## HgAg2Br2I2 (P1, no. 1)
DFT-LDA results
unit cell volume (Z = 1): 218.2 Å³

## Fe3V (I4/mmm, no. 139)
PET-OMat-S (machine-learned potential) results
unit cell volume (8 atoms): 94.49 Å³

## PtCu3RuTa (Cc, no. 9)
r²SCAN results
unit cell volume (24 atoms): 322.6 Å³

## Y2MgF8 (C2/m, no. 12)
B3LYP results
unit cell volume (Z = 2): 292.6 Å³

## CdZn3STe3 (Amm2)
GGA-PBEsol results
unit cell volume: 432.4 Å³
number of formula units Z: 2
volume per atom: 27.03 Å³

## CdMgTe2 (P3m1, no. 156)
r²SCAN results
unit cell volume (4 atoms): 138.0 Å³

## SnPb2MgTe3S (Pm, no. 6)
PET-OMat-S (machine-learned potential) results
unit cell volume (Z = 1): 253.7 Å³

## Lu3NiGa2Mg3 (P-62m)
r²SCAN results
unit cell volume: 184.7 Å³
number of atoms in the cell: 9

## Al3P2As (P3m1, no. 156)
PBE+D3 results
unit cell volume: 128.5 Å³
number of formula units Z: 1

## SnSeTe (P21/m, no. 11)
rev-vdW-DF2 results
unit cell volume (6 atoms): 180.9 Å³
volume per atom: 30.15 Å³

## SnTiCa2O6 (P4/mmm, no. 123)
rigid-ion Morse (force field) results
unit cell volume: 121.5 Å³
number of atoms in the cell: 10

## GaIn2Y2N5 (R-3m, no. 166)
r²SCAN results
unit cell volume (hexagonal axes, 30 atoms): 382.5 Å³

## HgZn3S3Se (Amm2, no. 38)
r²SCAN0 results
unit cell volume (16 atoms): 347.9 Å³
volume per atom: 21.75 Å³

## Li3BiTe4 (Cmmm)
PET-OMAD-S (machine-learned potential) results
unit cell volume (Z = 2): 404.4 Å³

## FeGaAl (I4mm)
r²SCAN results
unit cell volume (Z = 2): 77.58 Å³

## ZnMgSe2 (R-3m, no. 166)
r²SCAN results
unit cell volume (hexagonal axes): 235.8 Å³
number of atoms in the cell: 12
volume per atom: 19.65 Å³

## TiV (P21/m)
GGA-PBEsol results
unit cell volume (12 atoms): 176.6 Å³

## Co2NbB2 (I4/mmm, no. 139)
GGA-PBEsol results
unit cell volume (10 atoms): 94.46 Å³
volume per atom: 9.446 Å³

## Al4CuSi (R-3m, no. 166)
OFR2 results
unit cell volume (hexagonal axes, Z = 3): 299.9 Å³

## VNb2O7 (C2, no. 5)
r²SCAN+U+rVV10 results
unit cell volume (60 atoms): 791.4 Å³

## RbCsH2S2 (Pm, no. 6)
r²SCAN results
unit cell volume: 174.4 Å³
number of atoms in the cell: 6
volume per atom: 29.07 Å³

## AlGaAs2 (P4/mmm)
GGA-PBEsol results
unit cell volume: 73.65 Å³
number of atoms in the cell: 4

## GaInCuKTe4 (I-4, no. 82)
r²SCAN results
unit cell volume (Z = 2): 537.3 Å³

## MgZn2O3 (P3m1)
r²SCAN results
unit cell volume: 71.03 Å³
number of atoms in the cell: 6
volume per atom: 11.84 Å³